Calculated properties

Task: estimate the r2SCAN+U result for orthorhombic Cu2Mn2Mo3O12 [P212121].
Answer: unit cell volume (76 atoms) 995.6 Å³ and volume per atom 13.10 Å³

Task: estimate the DFT (LDA) result for cubic RuGe [Pm-3m].
Answer: unit cell volume (Z = 1) 26.44 Å³

Task: estimate the MS2 result for fluorite-type PtGa2 [Fm-3m].
Answer: unit cell volume (Z = 4) 205.4 Å³

Q: What does r2SCAN+rVV10 give for rhombohedral TlLaO2 [R-3m]?
A: The unit cell volume (hexagonal axes, 12 atoms) is 227.6 Å³.

Task: estimate the PET-OMat-S (machine-learned potential) result for Sc2InY2N5 [R-3m].
Answer: unit cell volume (hexagonal axes, Z = 3) 392.5 Å³

Q: What does r2SCAN+rVV10 give for cubic Np3Te4 [I-43d]?
A: The unit cell volume (Z = 4) is 842.8 Å³.

Q: What does DFT-r2SCAN give for Rb4ZnP2 [R-3m]?
A: The unit cell volume (hexagonal axes, Z = 3) is 807.1 Å³.

Q: What does DFT-r2SCAN give for TiRu2OsAl2 [P-3m1]?
A: The unit cell volume (Z = 2) is 165.0 Å³ and the volume per atom is 13.75 Å³.

Q: What does r2SCAN+rVV10 give for orthorhombic LaScS3 [Pnma]?
A: The unit cell volume is 452.2 Å³, the number of formula units Z is 4 and the volume per atom is 22.61 Å³.

Q: What does r2SCAN+D4 give for monoclinic AgIBr2 [C2/m]?
A: The unit cell volume is 247.3 Å³ and the number of atoms in the cell is 8.

Q: What does DFT-PBEsol give for orthorhombic BaSrPb2O6 [Imm2]?
A: The unit cell volume is 304.7 Å³ and the number of atoms in the cell is 20.

Task: estimate the PET-MAD-S 1.6 (machine-learned potential) result for orthorhombic HfTi3O8 [Immm].
Answer: unit cell volume 262.5 Å³ and number of atoms in the cell 24